With r2SCAN, we obtain for MgNbO3F [C2/m] a hole mass (at 2° from a) of 6.8 m_e, a hole mass (along b) of 33 m_e and a hole mass (at 2° from the normal to the ab plane) of 45 m_e.
With r²SCAN+rVV10, we obtain for BiAsSe3 [R3m] a hole mass (in the ab plane) of 0.46 m_e and a hole mass (along c) of 0.57 m_e.
Calculations on double perovskite La2CoIrO6 with r²SCAN+U yield a hole mass (at 27° from the normal to the bc plane) of 5.3 m_e, a hole mass (along b) of 6.2 m_e and a hole mass (at 27° from c) of 12 m_e.
With r2SCAN, we obtain for Ca5PdO6 [C2/m] a hole mass (at 18° from a) of 42 m_e.
With r²SCAN+rVV10, we obtain for C6H17Ag2N3O5S2 [P21] a hole mass (along b) of 3.2 m_e.
Calculations on Sr3Ce2ThP6 [C2/m] with r²SCAN+rVV10 yield a hole mass (along a) of 0.94 m_e, a hole mass (along b) of 0.94 m_e and a hole mass (normal to the ab plane) of 1.4 m_e.
With r²SCAN+rVV10, we obtain for Ag8GeTe6 [P1] a hole mass (at 4° from [101]) of 0.19 m_e, a hole mass (at 13° from [011]) of 0.47 m_e and a hole mass (at 12° from [110]) of 1.2 m_e.
Calculations on the mercury technetium oxide HgTc2O8 [P-3m1] with r²SCAN+rVV10 yield a hole mass (in the ab plane) of 2.4 m_e and a hole mass (along c) of 6.4 m_e.
Calculations on the cerium actinium neptunium oxide Ce2AcNpO8 [Pmmm] with r2SCAN yield a hole mass (along b) of 24 m_e, a hole mass (along c) of 34 m_e and a hole mass (along a) of 43 m_e.
With r2SCAN, we obtain for CaCdP2O7 [P-1] a hole mass (at 18° from the normal to the ab plane) of 3.2 m_e, a hole mass (at 21° from b) of 4.1 m_e and a hole mass (at 22° from [1−11]) of 13 m_e.
Calculations on C13H16S5 [P21] with r²SCAN+rVV10 yield a hole mass (along b) of 5.0 m_e, a hole mass (at 6° from c) of 8.4 m_e and a hole mass (at 6° from the normal to the bc plane) of 38 m_e.
With r2SCAN, we obtain for NaCuPO4 [P21/c] a hole mass (at 14° from the normal to the ab plane) of 2.6 m_e, a hole mass (along b) of 4.0 m_e and a hole mass (at 14° from a) of 5.0 m_e.